Within r²SCAN, the (201) tetragonal Nb<sub>4</sub>O<sub>5</sub> surface (P4<sub>2</sub>/nmc) (remark: on (201), next to Nb) is found to have a barrier to splitting adsorbed NH3 in r2SCAN of 0.72 eV, an energy of NH3's fragments side by side in r2SCAN of -1.67 eV and a transition-state energy for splitting NH3 in r2SCAN of -0.538 eV.
Within r²SCAN, the (110) orthorhombic ZrMoMn surface (Cmcm) (remark: on (110), N next to Mn and Zr, H to Mn) is found to have a barrier to splitting adsorbed NH3 in r2SCAN of 1.15 eV and a transition-state energy for splitting NH3 in r2SCAN of -0.027 eV.